First-principles data

monoclinic TiMoTaC$_3$ (C2/m, no. 12) was studied in MACE-MPA-0 (machine-learned potential), where its cell volume V (24 atoms) equals 254.5 Å³. Within r²SCAN, tetragonal Mg$_4$AlSe$_5$ (I4/mmm, no. 139) is found to have a unit cell volume of 407.5 Å³ and a number of atoms in the cell of 20. tetragonal Cu$_2$STe (I$\bar{4}$2d, no. 122) was studied in GGA-PBEsol, where its cell volume (16 atoms) equals 323.0 Å³ and its volume per atom equals 20.19 Å³. cubic Ta$_6$SnPb (F4$_1$32, no. 210) was studied in GGA-PBEsol, where its conventional cell volume equals 1183 Å³ and its number of atoms in the cell equals 64.